Computed values

Compound & Space group & Method & Result \\
\hline
Sr$_{8}$P$_{5}$I & I$\bar{4}$, #82 & r2SCAN+rVV10 & unit cell volume 818.7 Å³; number of atoms in the cell 28 \\
ordered W$_{0.5}$Mo$_{0.5}$S$_{2}$ & P$\bar{6}$m2, #187 & PBE+D3(BJ) & volume of the conventional unit cell 104.0 Å³; number of atoms in the cell 6; volume per atom 17.33 Å³ \\
ordered CaAl$_{1.5}$Ga$_{0.5}$B$_{2}$O$_{7}$ & R3, #146 & PBEsol & cell volume (hexagonal axes) 952.4 Å³; number of atoms in the cell 72 \\
BaTaN$_{3}$ & Cmcm, #63 & r2SCAN & cell volume (Z = 4) 356.8 Å³ \\
GeH$_{3}$AsO$_{6}$ & P6$_{3}$, #173 & r2SCAN & unit-cell volume (22 atoms) 197.1 Å³ \\
TaCrGe & P$\bar{6}$2m, #189 & r2SCAN & cell volume V (9 atoms) 137.0 Å³; volume per atom 15.22 Å³ \\
antifluorite Mg2Sn & Fm-3m & vdW-DF-cx & unit-cell volume 310.1 Å³; number of formula units Z 4 \\
rocksalt sodium bromide & - & BLYP & volume of the conventional unit cell (Z = 4) 229.8 Å³; volume per atom 28.72 Å³ \\